UAs (NaCl type, Fm-3m, 8 atoms per cell) by measurement -> volume of the conventional unit cell 193 Å³, or 24.13 Å³ per atom